Compound	Symmetry	Method	Net moment [μB/formula unit]
tetragonal AlVSbO$_{6}$	P4$_{2}$nm	r2SCAN+U	0.00
Ti4Co5In	P4/mmm	r2SCAN meta-GGA	4.19